Simulation summary

hexagonal Zr3Rh2IrIn3 (P-6), (10-11) facet by LDA → surface energy 1.8 J/m2
monoclinic Y5ZrN6 (C2/m), (010) facet, t_film = 10.2 Å by r²SCAN → surface energy 2.2 J/m2
hexagonal BaRh3Ge2 (P6/mmm), (11-21) facet by r²SCAN → surface energy 1.2 J/m2
orthorhombic Mn5As3 (Imm2), (011) facet by r²SCAN → surface energy 0.8 J/m2
orthorhombic LuSc2Ge3 (Cmcm), (113) facet by r²SCAN → surface energy 1.1 J/m2
tetragonal Ti5Si4 (P4_12_12), (210) facet by r²SCAN → surface energy 2.1 J/m2
orthorhombic KInS (Cmcm), (001) facet, t_film = 9.0 Å by r²SCAN → surface energy 0.2 J/m2
Ta5Ga3 (I4/mcm), (310) surface by r²SCAN → surface energy 2.5 J/m2
orthorhombic Sc6Au5Ga (Cmmm), (010) facet, t_film = 7.1 Å by MACE-MPA-0 (machine-learned potential) → surface energy 1.0 J/m2
tetragonal MoNi4As2 (P4_2/mnm), (211) facet, ISPIN = 1 by r²SCAN → surface energy 1.3 J/m2
monoclinic SrGa2As2 (P2/m), (001) facet by r²SCAN → surface energy 0.5 J/m2
monoclinic La2Y3Ni2 (C2/m), (010) facet, La2Y3Ni2 termination above La2Y3Ni2 by r²SCAN → surface energy 1.1 J/m2
orthorhombic V11Fe (Immm), (001) facet, t_film = 18.6 Å by HSE06 (remark: doubtful: it includes the strain energy of another functional's geometry) → surface energy 2.8 J/m2
In2AsBi (I-42d), (110) surface, 9.2 Å film by r²SCAN → surface energy 0.4 J/m2
chalcopyrite Ga2AsSb, (110) facet, t_film = 6.3 Å by r²SCAN → surface energy 0.7 J/m2
orthorhombic Mg2CdAs2 (Ibca), (110) facet by r²SCAN → surface energy 0.7 J/m2
chalcopyrite ZnGeSb2, (102) facet by r²SCAN+rVV10 → surface energy 0.7 J/m2
orthorhombic Sr2Ge, (100) facet, Sr termination above Sr by r²SCAN → surface energy 0.7 J/m2
CsAcSSe (R3m), (11-20) surface, 8.9 Å film by MACE-MPA-0 (machine-learned potential) → surface energy 0.5 J/m2
cubic HfOS (P2_13), (110) facet by r²SCAN → surface energy 1.0 J/m2
monoclinic HfMo7 (C2/m), (130) facet by r²SCAN → surface energy 3.1 J/m2
monoclinic Au8Zn2Sb (C2/m), (001) facet by r²SCAN → surface energy 0.7 J/m2
hexagonal BaHfAs2 (P6_3/mmc), (11-20) facet, t_film = 6.0 Å by r²SCAN → surface energy 0.9 J/m2
orthorhombic Ti3B4 (Immm), (001) facet by r²SCAN → surface energy 2.3 J/m2
rhombohedral Cs4HgCdAsP (R3m), (11-20) facet by r²SCAN → surface energy 0.2 J/m2
CrIr4 (I4/m), (001) surface, 3.8 Å film by r²SCAN+rVV10 (remark: doubtful: it includes the strain energy of another functional's geometry) → surface energy 3.2 J/m2
monoclinic Mg2CdO3 (Cc), (010) facet, t_film = 5.0 Å by HSE06 → surface energy 1.2 J/m2
Pd3In (P63/mmc), (0001) surface, 6.8 Å film by HSE06 (remark: doubtful: it includes the strain energy of another functional's geometry) → surface energy 1.2 J/m2
orthorhombic InSn (Pmmn), (001) facet, t_film = 13.4 Å by r²SCAN+SOC → surface energy 0.3 J/m2
cubic V3Ru (Fm-3m), (110) facet, t_film = 4.2 Å by mBEEF (remark: doubtful: it includes the strain energy of another functional's geometry) → surface energy 2.8 J/m2
orthorhombic LiH2PO3 (Pna2_1), (210) facet, LiH3O2 termination above O by r²SCAN → surface energy 0.3 J/m2
monoclinic YPdGe2 (P2_1/m), (110) facet, t_film = 8.6 Å by MACE-MPA-0 (machine-learned potential) → surface energy 0.8 J/m2